Task: estimate the r²SCAN+rVV10 result for Na6SrI8 [Fm-3m].
Answer: V/N 35.3 Å³ per atom

Task: estimate the N12-SX result for Lu2CCl2 [R-3m] (at 3 GPa).
Answer: calculated direct band gap 1.534 eV

Task: estimate the r²SCAN+rVV10 result for C15H9BrCl2O [No. 2].
Answer: effective mass of electrons 5.70 m₀

Q: What does r2SCAN give for PuZnPO [R-3m]?
A: The 3p-projected electron count per P site in the occupied bands is 4.4, the normalized first moment of the occupied P 3p projected density of states about the VBM is -3.40 eV, the 2p-projected electron count per O site in the occupied bands is 4.7 and the normalized first moment of the occupied O 2p projected density of states about the VBM is -4.75 eV.

Q: What does LDA give for a neutral missing Ga atom (v_{Ga}) (site 1 of 2) in AlGa4La5 [No. 123] (40-atom cell, from the pure elements) (remark: doubtful: it includes the strain energy of another functional's geometry)?
A: The defect formation energy is 1.48 eV.

Task: estimate the r2SCAN result for the (100) surface of CaNb31N32 [Pm-3m] (remark: perhaps lowered by a distortion).
Answer: γ_surf 1.15 J/m^2

Task: estimate the r2SCAN result for Ca2ScPt2 [C2/c].
Answer: calculated energy gap including spin-orbit interaction 0.00 eV

Q: What does r²SCAN+rVV10 give for Sr6As2NS [P21/c]?
A: The spontaneous magnetization is 0.039 T and the electron spin polarisation at ε_F is 92 %.

Q: What does r2SCAN give for Rb3TeO4F [No. 215]?
A: The EFG asymmetry (O) is 0.00, the size of the O NMR quadrupolar coupling C_Q is 8.88 MHz, the highest NQR transition frequency for O is 2.66 MHz and the EFG V_zz (F) is 0.00 ×10²¹ V/m².

Q: What does r2SCAN give for PtSr4O6 [No. 167] (at 600 K)?
A: The 50% thermal conductivity accumulation frequency at 100 nm grain size is 71 cm^-1 and the 90% thermal conductivity accumulation frequency at 100 nm grain size is 188 cm^-1.

Q: What does r²SCAN+rVV10 give for HgAg2GeTe2Se2 [No. 42]?
A: The DOS at the Fermi level is 0.013 per eV per atom.

Q: What does r2SCAN give for SnIn3Pt2Ca2 [No. 8]?
A: The R(450 nm) is 53 %, the R(550 nm) is 49 %, the R(633 nm) is 52 % and the R(650 nm) is 52 %.